DFT results

1. GaOsO4 in #109, neutral vacancy on the oxygen sublattice (VO): r²SCAN change in total cell magnetization due to one vacancy 0.25 μ_B
2. AgCrO4 in P-1, start: r²SCAN: G0W0 from r2SCAN CBM spin splitting (G0W0, r²SCAN starting point) 0.00 eV, quasiparticle spin splitting of the VB edge in r²SCAN-based G_0W_0 0.00 eV
3. EuRh6Si4 in #187: r²SCAN volume per atom 15 A^3/atom
4. ZnBeSi2N4 in I-4, (110) surface, ending in N over BeSi, from the bulk band edges: HSE conduction band minimum below the vacuum level 2.9 eV
5. thulium oxysulfide in #164: r²SCAN one-dimensional rms displacement of Tm atoms at 298 K 0.061 Å, one-dimensional rms displacement of O atoms at 298 K 0.071 Å, one-dimensional rms displacement of S atoms at 298 K 0.071 Å
6. barium ruthenate in #11, keeping the SrRuO3 lattice: MACE-MPA-0 (machine-learned potential) G_Hill 49.02 GPa, aggregate Young's modulus Y (VRH) 134.5 GPa, polycrystalline Poisson's ratio ν (Hill average) 0.372, aggregate compressional wave velocity V_P 5.859 km s⁻¹, transverse wave speed c_T in a polycrystalline solid 2.644 km s⁻¹, Debye temperature Θ_D from the average sound velocity 372.2 K
7. V2Ir3In in #123: GGA-PBEsol volume per atom 14 A^3/atom
8. CuNbMo2S6 in #62, (100) surface, against: TiO2: r2SCAN+rVV10 surface IE (semilocal DFT) 4.35 eV, surface EA (semi-local DFT) 3.70 eV
9. Ni3Ga in #225: r²SCAN (remark: doubtful: the cell is unstable against strain in DFT) c11 178.9 GPa, c12 216.3 GPa, c44 143.1 GPa
10. HfTi2S6 in P-31m, -1.5% biaxial strain in the (0001) plane, other dimensions held: vdW-DF-cx frequency of the lowest Γ-point optical mode (negative values denote imaginary frequencies) 79.71 cm^-1
11. rutile titanium dioxide: r²SCAN bulk modulus divided by modulus of rigidity 1.96, longitudinal wave speed c_L 9.63 km s⁻¹, transverse acoustic velocity 5.31 km s⁻¹, Debye sound velocity v_D 5.91 km s⁻¹, θ_D 806 K, κ_L,min 2.4 W/(m K) [expt.: longitudinal speed of sound 9.26 km/s (rutile, polycrystal, Hill average from single-crystal data), transverse speed of sound 5.4 km/s (rutile, single crystal), Debye temperature 740 K (rutile, 298 K, calorimetric, heat capacity)]
12. RbPuCl5 in #15: r2SCAN+rVV10 magnetization 0.22 T